Within HSE06+SOC, hole-type charge carriers in CrMgO4 [Cmcm, no. 63] is found to have a Seebeck coefficient (1e+18 cm⁻³ doping, 600 K) of 735 uV/K, a Seebeck coefficient (1e+19 cm⁻³ doping, 600 K) of 536 uV/K, a Seebeck coefficient (1e+20 cm⁻³ doping, 600 K) of 341 uV/K and a Seebeck coefficient (1e+21 cm⁻³ doping, 600 K) of 168 uV/K.
Within DFT-r2SCAN, CuAu3 [I4/mmm] is found to have a formation energy from the elements of 0.0 eV per atom. In experiments on CuAu3 (phase not stated), the formation enthalpy is -16.1 kJ/mol (298 K).
Zr4C3O [Cmmm] was studied in DFT-r2SCAN, where its electron-phonon coupling strength equals 0.40, its partial λ of the lowest three phonon branches relative to λ_tot equals 14 %, its superconducting transition temperature equals 0.63 K, its superconducting Tc from anisotropic theory equals 0.68 K, its McMillan T_c equals 0.75 K and its Allen–Dynes T_c equals 0.76 K.
Within r2SCAN+U+rVV10, SnTiInCl6 [C2, no. 5] is found to have a hole effective mass at 13° from [101] of 1.8 m₀, a hole effective mass at 2° from [10−1] of 3.2 m₀ and an effective hole mass parallel to b of 3.2 m₀.
Ba2BiNbO6 [Fm-3m] was studied in DFT-r2SCAN, where its formation energy from the elements equals -2.7 eV per atom.
Within DFT-r2SCAN, In9Rh2Ba [P6/mmm, no. 191] is found to have a 400–700 nm absorption cross section per volume of a sphere in water in the small-particle limit of 14 μm²/μm³ and a 700–1350 nm absorption cross section per volume of a sphere in water in the small-particle limit of 2.6 μm²/μm³.
InIr2Y3 [P4/mmm, no. 123] was studied in DFT-r2SCAN, where its ε_2 at 3 eV excluding the intraband (Drude) term equals 11 and its ε_2 at 5 eV excluding the intraband (Drude) term equals 10.
Within r2SCAN+U+rVV10, Cs2AgCrBr6 [Fm-3m] is found to have an electron effective mass m* of 0.74 m₀.